Computed values

At the r²SCAN level, tetragonal LaOF (P4/nmm) shows a net magnetic moment of 0.00 μB/formula unit. According to HISS, Gd2CoIr5Pt4 (Immm) (remark: doubtful: the cell isn't fully relaxed; another spin order may be lower) has a net magnetic moment of 16.12 μB/formula unit. According to HISS, AlAg2Ti (P4/mmm, No. 123) (remark: another spin order may be lower) has a net magnetic moment of 1.39 μB/formula unit. At the r²SCAN level, IrSnO4 (Cmmm, No. 65) shows a net magnetic moment of 0.00 μB/formula unit. At the HSE level, sodium bismuth fluoride (Pmmn, No. 59) shows a net magnetic moment of 0.00 μB/formula unit. According to r²SCAN, TlBS3 (P21/c, No. 14) has a net magnetic moment of 0.00 μB/formula unit. According to r²SCAN+rVV10, Mo2VTe4Se2 (P3m1, No. 156) has a net magnetic moment of 1.04 μB/formula unit. At the r²SCAN+rVV10 level, Ti4Te5 (P1, No. 1) shows a net magnetic moment of 0.00 μB/formula unit. At the HSE level, cadmium metagermanate (C2/c, No. 15) shows a net magnetic moment of 0.00 μB/formula unit. According to GGA-PBE, La3GdPt4Bi4 (P-43m) (remark: another spin order may be lower) has a net magnetic moment of 7.01 μB/formula unit. According to r²SCAN, LaPtGa (P213) has a net magnetic moment of 0.00 μB/formula unit. According to r²SCAN, Pd14AuZn (Amm2) has a net magnetic moment of 4.19 μB/formula unit. According to GGA-PBE, Ru2CaPbO6 (I-42m, No. 121) (remark: another spin order may be lower) has a net magnetic moment of 3.36 μB/formula unit. At the r²SCAN level, Sn2CdBeP4 (I-4, No. 82) shows a net magnetic moment of 0.00 μB/formula unit. According to r²SCAN, magnesium tantalate (P42/mnm, No. 136) has a net magnetic moment of 0.00 μB/formula unit. According to r²SCAN+U, FeSbO3 (Pnma, No. 62) has a net magnetic moment of 0.00 μB/formula unit.